Calculated properties

At the hybrid DFT (HSE06) level, the (100) surface of Hg2Cd3SeS4 (I-4m2) (ending in Hg2Cd3SeS4 over Hg2Cd3SeS4, from the bulk band edges) shows a surface EA of 5.12 eV.
At the r²SCAN+rVV10 with HSE06 band edges level, a vacant antimony site ($\mathrm{Va_{Sb}}$) in Tl$_3$SbS$_3$ (R3m, #160) (remark: further charges may be stable) shows a double donor level (2+/+) above E$_v$ of 0.26 eV, a double donor level (2+/+) below E$_c$ of 1.68 eV, a transition level (+/-) above E$_v$ of 0.96 eV, a transition level (+/-) below E$_c$ of 0.97 eV, a transition level (-/3-) above E$_v$ of 1.32 eV and a transition level (-/3-) below E$_c$ of 0.61 eV.
According to r²SCAN+rVV10, C12H22N2O2S2 (P-1) has an oxygen electric field gradient (V$_{zz}$) of -14.6 ×10²¹ V/m², an electric field gradient asymmetry η at the oxygen nucleus of 0.30, an absolute value of the nuclear quadrupole coupling constant of oxygen of 9.07 MHz, a highest zero-field quadrupole resonance frequency of the O nuclei of 2.67 MHz, a nitrogen electric field gradient (V$_{zz}$) of -8.85 ×10²¹ V/m² and an electric field gradient asymmetry η at the nitrogen nucleus of 0.01.
According to r²SCAN+U, Ni3(SeO3)3·H2O (P-1) has a 45 component of the elastic stiffness tensor in Voigt notation of -2.3 GPa, a 46 component of the elastic stiffness tensor in Voigt notation of -3.7 GPa and a 56 component of the elastic stiffness tensor in Voigt notation of -2.7 GPa.
At the r²SCAN+rVV10 level, ThP$_2$O$_6$F$_2$ (P$\bar{3}$m1, #164) shows a thorium electric field gradient (V$_{zz}$) of 32.5 ×10²¹ V/m², an electric field gradient asymmetry η at the thorium nucleus of 0.00, an absolute value of the nuclear quadrupole coupling constant of thorium of 2447 MHz, a highest zero-field quadrupole resonance frequency of the Th nuclei of 734 MHz, a phosphorus electric field gradient (V$_{zz}$) of 6.15 ×10²¹ V/m² and an electric field gradient asymmetry η at the phosphorus nucleus of 0.00.
According to DFT (r2SCAN), Gd$_2$NiRhB$_2$N$_2$ (P$\bar{4}$m2, #115) has a B–N nearest-neighbor distance of 1.47 Å, a Ni–B nearest-neighbor distance of 2.15 Å, a Rh–B nearest-neighbor distance of 2.15 Å and a Gd–N nearest-neighbor distance of 2.37 Å.
At the DFT (r2SCAN) level, HfSi$_2$ (Fddd, #70) (remark: metallic, and in good metals electrons carry most of the heat) shows a B/G of 1.27, a longitudinal sound velocity v$_L$ of 5.97 km/s, a transverse sound velocity of 3.69 km/s, a mean acoustic wave velocity of 4.07 km/s, a Debye temperature T$_D$ of 482 K and a κ$_L$,min of 1.2 W/m-K.
According to DFT (r2SCAN), ScNiRhGa (F-43m) has a bare intraband plasma frequency ħω_p of 4.93 eV, a first (lowest) plasmon energy of 14.60 eV, a Q$_{LSP}$ (−ε′/ε″) at 633 nm of 0.00, a percentage of solar radiation absorbed by an opaque slab of 46 %, a daylight transmission at 10 nm thickness of 34 % and an interband ε$_2$ averaged over 800–2500 nm of 22.
At the r²SCAN+rVV10 with HSE06 band edges level, a vacant chlorine site ($\mathrm{Va_{Cl}}$) in AuCl (I4$_1$/amd, #141) (Δμ from equilibrium with the host's decomposition products) shows a formation energy at the VBM for charge state +1 of 1.70 eV, a formation energy at the VBM for charge state 0 of 1.84 eV and a formation energy at the VBM for charge state -1 of 2.83 eV.
According to r²SCAN+U, CeTiSbO6 (P312) has a Ce atomic magnetic moment μ(Ce) of 0.96 μB.
According to DFT (r2SCAN), U20Si16C3 (P6/mmm) has a DOS(E$_F$) (with SOC) of 1.22 per eV per atom.
At the DFT (r2SCAN) level, RhIrCuSi (F$\bar{4}$3m, #216) shows an ε$_2$^inter(0.5 eV) of 13, an ε$_2$^inter(0.75 eV) of 17, an ε$_2$^inter(1 eV) of 20, an ε$_2$^inter(1.25 eV) of 23, an ε$_2$^inter(1.5 eV) of 23 and an ε$_2$^inter(2 eV) of 21.